Computed values

VFe3Si2 (C2/m) by r²SCAN → unit cell volume 129.4 Å³, number of formula units Z 2, volume per atom 10.78 Å³
InGaPBi (P3m1, no. 156) by PET-MAD-S 1.6 (machine-learned potential) → volume of the conventional unit cell (Z = 1) 115.0 Å³
Ga4InAs3Sb2 (R3m, no. 160) by SevenNet-l3i5 (machine-learned potential) → unit cell volume (hexagonal axes, 30 atoms) 813.3 Å³
α-manganese selenide by rSCAN (remark: not the ground state) → volume of the unit cell 162.7 Å³, number of atoms in the cell 8
sinoite (disilicon dinitride oxide) by r²SCAN → unit cell volume (Z = 4) 237.4 Å³
IrCeGe3 (I4mm, no. 107) by HSE06 → cell volume V 195.6 Å³, number of formula units Z 2
Cu8Ag2TaY (R3m, no. 160) by r²SCAN → cell volume V (hexagonal axes, Z = 3) 504.5 Å³
cubic SrRuO3 (Pm-3m) by PBE (remark: not the ground state) → cell volume V 62.76 Å³, number of atoms in the cell 5
Sn3S2Se4 (P-3m1, no. 164) by LDA → volume of the conventional unit cell (9 atoms) 212.1 Å³, volume per atom 23.56 Å³
Tc6W42Si11 (Pmm2, no. 25) by r²SCAN → volume of the unit cell 895.0 Å³, number of atoms in the cell 59
Sc2La4O9 (Cm, no. 8) by r²SCAN → unit cell volume 484.1 Å³, number of formula units Z 2
AlGaSb2 (Ima2, no. 46) by PBEsol → volume of the conventional unit cell 926.5 Å³, number of formula units Z 8
MoTaHf (Imma, no. 74) by r²SCAN → conventional cell volume 226.1 Å³, number of formula units Z 4
Ni8Gd2P (Amm2, no. 38) by PBE+U → volume of the conventional unit cell (Z = 2) 308.4 Å³
MgBF4I (P42/mbc, no. 135) by r²SCAN → volume of the conventional unit cell (Z = 8) 969.4 Å³
VCuLi2S3Se (Cm, no. 8) by HSEsol → conventional cell volume 381.1 Å³, number of atoms in the cell 16
Al2Ni2La (P4/nmm, no. 129) by r²SCAN → unit cell volume 176.1 Å³, number of formula units Z 2
HfK2P2 (Ibam, no. 72) by r2SCAN+rVV10 → volume of the conventional unit cell 619.0 Å³, number of atoms in the cell 20, volume per atom 30.95 Å³
Li2Mn2Hg13O3 (Pm) by r²SCAN → unit cell volume (40 atoms) 863.2 Å³, volume per atom 21.58 Å³
AgAu2Sc3 (P4/mmm, no. 123) by MACE-MPA-0 (machine-learned potential) → unit cell volume (6 atoms) 120.2 Å³, volume per atom 20.03 Å³
Sc2La2O4SeS (Amm2, no. 38) by r²SCAN → volume of the conventional unit cell (Z = 2) 354.2 Å³, volume per atom 17.71 Å³
Pd4SrSb12 (Im-3, no. 204) by r2SCAN+rVV10 → cell volume V (34 atoms) 867.7 Å³
Pt4MoV (Pmmm, no. 47) by PET-MAD-S 1.6 (machine-learned potential) → cell volume 88.82 Å³, number of formula units Z 1
CoIr3Si4 (Pm) by PBE+rVV10L → unit cell volume (8 atoms) 109.0 Å³, volume per atom 13.62 Å³